RaHBr (P4/nmm); r2SCAN+rVV10; E_hull: 0.0 meV atom⁻¹; cohesive energy per atom: 3.45 eV atom⁻¹; mass per unit volume: 6.26 g/cm3; energy of formation including the spin-orbit interaction: -1.613 eV atom⁻¹
monoclinic AuBiS2 (Cm); r2SCAN+rVV10; E_hull: 69 meV atom⁻¹; cohesive energy per atom: 3.37 eV atom⁻¹; mass per unit volume: 8.03 g/cm3; energy of formation including the spin-orbit interaction: -0.162 eV atom⁻¹
tetragonal F8Na2PaSr (I-4m2); r2SCAN meta-GGA; E_hull: 19 meV atom⁻¹; cohesive energy per atom: 5.25 eV atom⁻¹; mass per unit volume: 4.90 g/cm3; energy of formation including the spin-orbit interaction: -3.787 eV atom⁻¹
monoclinic GaNa5Pb2 (P2_1/m); r2SCAN meta-GGA; E_hull: 36 meV atom⁻¹; cohesive energy per atom: 1.94 eV atom⁻¹; mass per unit volume: 3.99 g/cm3; energy of formation including the spin-orbit interaction: -0.225 eV atom⁻¹
monoclinic Br2GeIRb (P2_1/m); r2SCAN+rVV10; E_hull: 8 meV atom⁻¹; cohesive energy per atom: 2.94 eV atom⁻¹; mass per unit volume: 4.13 g/cm3; energy of formation including the spin-orbit interaction: -1.076 eV atom⁻¹
monoclinic N5NpSr5 (C2); r2SCAN meta-GGA; E_hull: 40 meV atom⁻¹; cohesive energy per atom: 4.40 eV atom⁻¹; mass per unit volume: 5.81 g/cm3; energy of formation including the spin-orbit interaction: -1.027 eV atom⁻¹
monoclinic MnO5S (C2/c); r2SCAN+U; E_hull: 105 meV atom⁻¹; mass per unit volume: 3.58 g/cm3
monoclinic Cl7KTi2 (P2_1/m); r2SCAN+U+rVV10; E_hull: 2 meV atom⁻¹; mass per unit volume: 2.55 g/cm3
triclinic P3Ru (P-1); r2SCAN meta-GGA; E_hull: 0.0 meV atom⁻¹; cohesive energy per atom: 4.72 eV atom⁻¹; mass per unit volume: 5.26 g/cm3
trigonal Co2F6Ra (P-31m); r2SCAN+U; E_hull: 37 meV atom⁻¹; mass per unit volume: 5.16 g/cm3; energy of formation including the spin-orbit interaction: -2.921 eV atom⁻¹
SrPdNpO6 (P-31c); r2SCAN meta-GGA; E_hull: 48 meV atom⁻¹; cohesive energy per atom: 5.32 eV atom⁻¹; mass per unit volume: 6.51 g/cm3; energy of formation including the spin-orbit interaction: -2.322 eV atom⁻¹
rhombohedral cesium hexafluoroosmate(V) (R-3); r2SCAN meta-GGA; E_hull: 0.0 meV atom⁻¹; cohesive energy per atom: 4.19 eV atom⁻¹; mass per unit volume: 5.10 g/cm3; energy of formation including the spin-orbit interaction: -2.433 eV atom⁻¹
monoclinic ordered Cd0.5Zn0.5O (Cm); r2SCAN meta-GGA; E_hull: 95 meV atom⁻¹; cohesive energy per atom: 3.41 eV atom⁻¹; mass per unit volume: 6.89 g/cm3
Li3Ni4FeO8 (P-1); r2SCAN+U; E_hull: 16 meV atom⁻¹; mass per unit volume: 5.20 g/cm3
K4BiF (Cmcm); r2SCAN+rVV10; E_hull: 11 meV atom⁻¹; cohesive energy per atom: 2.50 eV atom⁻¹; mass per unit volume: 3.21 g/cm3; energy of formation including the spin-orbit interaction: -1.307 eV atom⁻¹
triclinic As2Cs2MoO9 (P-1); r2SCAN meta-GGA; E_hull: 0.0 meV atom⁻¹; cohesive energy per atom: 4.56 eV atom⁻¹; mass per unit volume: 4.27 g/cm3
triclinic (2,2'-bipyridine)tetrachloroplatinum(IV) (P-1); r2SCAN+rVV10; E_hull: 278 meV atom⁻¹; cohesive energy per atom: 4.82 eV atom⁻¹; mass per unit volume: 2.66 g/cm3; energy of formation including the spin-orbit interaction: -0.145 eV atom⁻¹
tetragonal Cs2F7KMg2 (I4/mmm); r2SCAN meta-GGA; E_hull: 8 meV atom⁻¹; cohesive energy per atom: 4.41 eV atom⁻¹; mass per unit volume: 4.22 g/cm3
Pb3MgTa2O9 (P-3m1); r2SCAN meta-GGA; E_hull: 37 meV atom⁻¹; cohesive energy per atom: 5.83 eV atom⁻¹; mass per unit volume: 9.76 g/cm3; energy of formation including the spin-orbit interaction: -2.315 eV atom⁻¹ [measured: Pb3MgTa2O9 (cubic perovskite, Pm-3m): density 9.65 g/cm³ (single crystal)]
rhombohedral MnS6Sc2Zr (R3); r2SCAN meta-GGA; E_hull: 56 meV atom⁻¹; cohesive energy per atom: 5.28 eV atom⁻¹; mass per unit volume: 3.39 g/cm3
spinel manganese gallate; r2SCAN+U; E_hull: 0.0 meV atom⁻¹; mass per unit volume: 5.68 g/cm3
trigonal BaCo2F6 (P-31m); r2SCAN+U; E_hull: 34 meV atom⁻¹; mass per unit volume: 4.33 g/cm3
C14H13BrN2PdS (P-1); r2SCAN+rVV10; E_hull: 255 meV atom⁻¹; cohesive energy per atom: 4.90 eV atom⁻¹; mass per unit volume: 2.10 g/cm3
Ba2PAt (R-3m); r2SCAN+rVV10; E_hull: 0.0 meV atom⁻¹; mass per unit volume: 5.21 g/cm3; energy of formation including the spin-orbit interaction: -1.555 eV atom⁻¹
orthorhombic chromium pentafluoride (P2_12_12_1); r2SCAN+U+rVV10; E_hull: 9 meV atom⁻¹; mass per unit volume: 3.01 g/cm3
trigonal AgO8Rb3Se2 (P-3m1); r2SCAN meta-GGA; E_hull: 14 meV atom⁻¹; cohesive energy per atom: 3.63 eV atom⁻¹; mass per unit volume: 4.41 g/cm3
tetragonal AlBCu2Se4 (I-4); r2SCAN meta-GGA; E_hull: 35 meV atom⁻¹; cohesive energy per atom: 3.92 eV atom⁻¹; mass per unit volume: 5.20 g/cm3
CrTiF6 (I4/mmm); r2SCAN+U; E_hull: 78 meV atom⁻¹; mass per unit volume: 2.86 g/cm3
trigonal Cl2IK3 (P-3m1); r2SCAN+rVV10; E_hull: 15 meV atom⁻¹; cohesive energy per atom: 3.21 eV atom⁻¹; mass per unit volume: 2.55 g/cm3; energy of formation including the spin-orbit interaction: -2.069 eV atom⁻¹
triclinic Cl3NYb2 (P-1); r2SCAN meta-GGA; E_hull: 115 meV atom⁻¹; cohesive energy per atom: 4.27 eV atom⁻¹; mass per unit volume: 5.66 g/cm3; energy of formation including the spin-orbit interaction: -2.152 eV atom⁻¹
BaSbO2F (Cmcm); r2SCAN meta-GGA; E_hull: 86 meV atom⁻¹; cohesive energy per atom: 4.79 eV atom⁻¹; mass per unit volume: 5.52 g/cm3; energy of formation including the spin-orbit interaction: -2.552 eV atom⁻¹
W2TeSe3 (P3m1); r2SCAN+rVV10; E_hull: 32 meV atom⁻¹; cohesive energy per atom: 5.02 eV atom⁻¹; mass per unit volume: 9.29 g/cm3; energy of formation including the spin-orbit interaction: -0.431 eV atom⁻¹